crystal & symmetry & theory & remark & average of the 6 shortest interatomic distances from the V site [Å] \\
\hline
monoclinic CrTa$_{4}$VB$_{6}$ & P2/m, #10 & r²SCAN & - & 2.162 \\
monoclinic Na$_{2}$AlVO$_{4}$ & P2/m, #10 & r²SCAN & not the ground state & 2.029 \\